When glassy Co–Zr–Fe (74 at.% Co, 14 at.% Zr and 12 at.% Fe) is calculated with DFT-r2SCAN (remark: a learned potential made the glass; some cells are partly ordered), the S_vib at T = 300 K is 3.72 k_B per atom and the energy of zero-point motion is 34.6 meV atom⁻¹.
When Ge–Te–Se glass (44 at.% Ge, 21 at.% Te and 35 at.% Se) is calculated with r2SCAN+rVV10 (remark: a learned potential made the glass), the S_vib at T = 300 K is 5.10 k_B per atom and the energy of zero-point motion is 24.3 meV atom⁻¹.
When glassy Fe–Ge–B (80 at.% Fe, 8 at.% Ge and 12 at.% B) is calculated with DFT-r2SCAN (remark: a learned potential made the glass), the S_vib at T = 300 K is 3.25 k_B per atom and the energy of zero-point motion is 43.8 meV atom⁻¹.
We ran r2SCAN+rVV10 on SiBPOx glass (Si:B:P = 50:45:5) (remark: a learned potential made the glass; the cells have voids) and found that its S_vib at T = 300 K is 1.67 k_B per atom and its energy of zero-point motion is 116 meV atom⁻¹.
When Ga–Ge–As–Te glass (30 at.% Ga, 14 at.% Ge, 6 at.% As and 50 at.% Te) is calculated with r2SCAN+rVV10 (remark: a learned potential made the glass), the S_vib at T = 300 K is 5.17 k_B per atom and the energy of zero-point motion is 23.2 meV atom⁻¹.
We ran r2SCAN+rVV10 on Si-Mg-B-O-N glass (cation ratio Si:Mg:B = 54:40:6, N/(N+O) = 0.35) (remark: a learned potential made the glass) and found that its S_vib at T = 300 K is 1.64 k_B per atom and its energy of zero-point motion is 97.2 meV atom⁻¹.
When ZrTaOx glass (Zr:Ta = 72:28) is calculated with r2SCAN+rVV10 (remark: a learned potential made the glass), the S_vib at T = 300 K is 2.30 k_B per atom and the energy of zero-point motion is 69.5 meV atom⁻¹.
We ran r2SCAN+rVV10 on ZnGeGaOx glass (Zn:Ge:Ga = 67:25:8) (remark: a learned potential made the glass) and found that its S_vib at T = 300 K is 2.65 k_B per atom and its energy of zero-point motion is 65.4 meV atom⁻¹.